Computed values

Co1 Ni3 Pt2 Si6 (space group P4mm, No. 99) by SevenNet-l3i5 (machine-learned potential) => unit-cell volume 150.1 Å³, number of formula units Z 1
F8 Nb1 Ni1 (space group P2/c, No. 13) by r2SCAN+rVV10 => cell volume (Z = 4) 506.0 Å³, volume per atom 12.65 Å³
ScHOSe (space group Cmc21) by rev-vdW-DF2 => conventional cell volume (16 atoms) 272.6 Å³
Cs2 Se3 Sn1 Te1 Zn1 (space group Cm, No. 8) by PET-OMat-S (machine-learned potential) => cell volume (Z = 2) 574.1 Å³
Cu2 Hg1 S1 Se3 Si1 (space group Cm, No. 8) by r²SCAN => unit-cell volume 346.4 Å³, number of atoms in the cell 16, volume per atom 21.65 Å³
strontium sulfite (SrSO₃) (space group P2₁/m, No. 11) by r²SCAN => volume of the unit cell 141.4 Å³, number of formula units Z 2
TiGe2O6 (space group C222) by vdW-DF-cx => cell volume (18 atoms) 317.5 Å³
Mo3 Ta5 (space group Im-3m, No. 229) by MACE-MPA-0 (machine-learned potential) => volume of the unit cell 274.8 Å³, number of atoms in the cell 16
I4 Pd1 Tl2 (space group P4/mmm, No. 123) by r2SCAN+rVV10 => volume of the unit cell (7 atoms) 276.7 Å³, volume per atom 39.53 Å³
Cd3 Nb1 Zr2 (space group P4/mmm, No. 123) by r²SCAN => unit-cell volume (6 atoms) 127.1 Å³
Co1 Ni1 O4 Y1 (space group Pnma, No. 62) by r2SCAN+U => unit cell volume 345.0 Å³, number of atoms in the cell 28
In8Ga3 (space group C2/m) by PBEsol => unit-cell volume 509.7 Å³, number of atoms in the cell 22